* Ni3C in P6322: PBEsol+DMFT linear specific heat coefficient γ 7.556 mJ/(mol K²)
* HfVSe2Te2 in P2/m, #10: PBEsol+DMFT linear specific heat coefficient γ 40.176 mJ/(mol K²)
* PbRh2S6 in P-31m, #162: PBEsol+DMFT linear specific heat coefficient γ 13.230 mJ/(mol K²)
* TaVGe2Si2 in Amm2, #38: PBEsol+DMFT linear specific heat coefficient γ 5.952 mJ/(mol K²)